Computed values

We ran r2SCAN on CaAgScSe<sub>3</sub> (space group P2<sub>1</sub>/m) and found that its electron Fröhlich coupling constant is 1.27, its E<sub>b</sub> (electron polaron) is 37 meV, its polaron mass for electrons is 0.68 m_e, its Frohlich coupling strength for holes is 1.29, its polaron binding energy for holes is 37 meV and its hole polaron effective mass is 0.61 m_e.
We ran r2SCAN on Sc<sub>3</sub>Hf<sub>2</sub>Zn<sub>3</sub> (space group Immm) and found that its ħω_p is 3.07 eV, its rms Fermi velocity ⟨v_F²⟩^(1/2) is 3.49 ×10⁵ m/s, its interconnect figure of merit ρλ is 19.3 ×10⁻¹⁶ Ω m², its minimum plasma energy ħω_p is 2.16 eV, its largest intraband plasma frequency is 3.91 eV and its figure of merit ρλ along the optimal transport axis is 12.6 ×10⁻¹⁶ Ω m².
We ran r2SCAN on CuMg(SeO<sub>4</sub>)<sub>2</sub> (space group P2<sub>1</sub>/c) (at a temperature of 300 K) and found that its median MFP of heat-carrying phonons is 31 nm, its median heat-carrier speed is 2.6 km s⁻¹ and its median relaxation time of heat-carrying phonons is 11 ps.
When ZrRhGe2 (space group Pbam) is calculated with r2SCAN, the ⟨q<sub>Bader</sub>⟩(Zr) is 1.50 e, the ⟨q<sub>Bader</sub>⟩(Rh) is -0.73 e and the ⟨q<sub>Bader</sub>⟩(Ge) is -0.39 e.
We ran r2SCAN+rVV10 on SrMg2Sb2 (space group P-3m1) and found that its conduction-band effective mass parallel to the ab plane is 0.24 m_e and its electron mass parallel to the c-axis is 1.5 m_e.
We ran r2SCAN+rVV10 on Pb<sub>2</sub>(C<sub>2</sub>O<sub>4</sub>)Br<sub>2</sub> (space group C2/m) and found that its convex hull distance ΔE<sub>hull</sub> is 45 meV per atom, its atomisation energy per atom is 4.86 eV/atom, its volumetric mass density is 6.36 g/cm3 and its formation energy with SOC is -1.194 eV/atom.
When Ba0.5Pb0.5Sn0.75Ti0.25O3/BaHf0.5Sn0.5O3 on Ba0.5Pb0.5Sn0.75Ti0.25O3(001) is calculated with a dielectric-dependent hybrid+SOC (remark: this method failed a lab check: barrier for electrons), the conduction band step from the first layer to the second layer is 2.257 eV.
We ran the RPA on formation and cohesion (on r2SCAN's orbitals) on LiCa<sub>2</sub>Si<sub>2</sub> (space group P4/mbm) and found that its RPA formation energy is -0.36 eV/atom and its cohesive energy E<sub>coh</sub> from ACFDT-RPA is 3.05 eV/atom.
When C<sub>15</sub>H<sub>18</sub>O<sub>4</sub> (space group P2<sub>1</sub>) is calculated with r2SCAN+rVV10, the ⟨q<sub>Bader</sub>⟩(C) is 0.22 e, the ⟨q<sub>Bader</sub>⟩(H) is 0.08 e and the ⟨q<sub>Bader</sub>⟩(O) is -1.18 e.
We ran r2SCAN+rVV10 on the 155Gd Mössbauer spectrum of GdScBr6 (space group C2) and found that its Gd isomer shift relative to the SmPd<sub>3</sub> source is 0.52 mm/s, its e²qQ for Gd is 1.45 mm/s, its principal EFG component V<sub>zz</sub> at the Gd site is 3.30 ×10²¹ V/m² and its gadolinium electric field gradient (EFG) asymmetry parameter is 0.39.
We ran PBEsol on NbAlB<sub>4</sub>(0001) surface (space group P6/mmm) and found that its surface energy σ is 1.6 J/m2.
When TlBi2NiO6 (space group R3) is calculated with r2SCAN+U, the occupation n_6s per Tl atom is 0.8, the occupied Tl 6s band center relative to the valence band maximum is -6.24 eV, the occupation n_6p per Tl atom is 0.7, the occupied Tl 6p band center relative to the valence band maximum is -3.96 eV, the occupation n_6s per Bi atom is 1.6 and the occupied Bi 6s band center relative to the valence band maximum is -8.62 eV.
When CaPdP (space group P6<sub>3</sub>/mmc) is calculated with MACE-MPA-0 (machine-learned potential) (remark: without LO-TO splitting), the highest optical phonon frequency at Γ is 237 1/cm.
When La<sub>3</sub>MgC (space group C2/m) is calculated with r2SCAN, the bulk elastic modulus is 36 GPa.
When TaNiGe (space group Pnma) is calculated with PBEsol, the average volume per atom is 14 Å^3/atom.
When Zr<sub>2</sub>GeTe (space group R3m) is calculated with r2SCAN, the volumetric mass density is 7.01 g/cm3, the formation energy ΔE<sub>cp</sub> relative to the most competing phases is 24 meV per atom, the atomisation energy per atom is 5.35 eV/atom and the total density of states (TDOS) at E<sub>F</sub> is 0.10 per eV per atom.
When Li<sub>2</sub>Mg<sub>6</sub>Au (space group P-3m1) is calculated with r2SCAN, the width of the photon-energy range with hyperbolic dispersion is 0.00 eV and the ⟨ε<sub>2</sub>^inter⟩ (800–2500 nm) is 25.
When SrPd4SnAs2 (space group P4/mmm) is calculated with r2SCAN, the real dielectric function ε<sub>1</sub>(633 nm) is -6.2 and the absorptive part ε<sub>2</sub> of the complex permittivity for 633 nm light is 14.
When C4H14Li2O12P4 (space group C2/c) is calculated with r2SCAN+rVV10 shifted to the HSE06 gap, the refractive index at 589 nm for light polarized along b is 1.56, the refractive index at 589 nm normal to the ab plane is 1.57 and the refractive index n<sub>a</sub> at 589 nm is 1.61.
We ran r2SCAN+SOC on MgHgTe2 (space group Pmn21) (remark: The undoped crystal's own electrons and holes change the coefficient by 10 μV/K or more up to 10¹⁸ per cm³ at 900 K, and the second set's often at heavier doping and lower temperature too. Those values hang on the gap, and on giving electrons and holes the same relaxation time. r2SCAN usually makes a gap too narrow. HSE06 gives these bands a gap of 1.14 eV) and found that its intrinsic thermopower at 600 K with a scattering rate proportional to the density of states is -697 μV/K and its intrinsic thermopower at 900 K with a scattering rate proportional to the density of states is -462 μV/K.
We ran r2SCAN+rVV10 on Pb2Mn3O8 (space group R-3m) and found that its interlayer slip barrier per unit area is 8.07 meV Å⁻² and its sliding barrier ΔE<sub>slide</sub> (larger value if there are two inequivalent gaps) is 8.07 meV Å⁻².
When the IrGe (001) [Pnma]/CdP<sub>2</sub> (100) [Pna2<sub>1</sub>] interface is calculated with r2SCAN+rVV10 (remark: this method failed a lab check: work of separation), the interfacial work of separation is 1.49 J/m2.
When CeVI<sub>6</sub> (space group P-31m) is calculated with r2SCAN+U+rVV10, the absolute value of eQV_zz/h at the iodine nucleus is 337 MHz and the maximum iodine nuclear quadrupole resonance (NQR) frequency is 92.9 MHz.
When C32H28N10O4S2 (space group P-1) is calculated with r2SCAN+rVV10, the hole effective mass at 17° from the c axis is 36 m_e.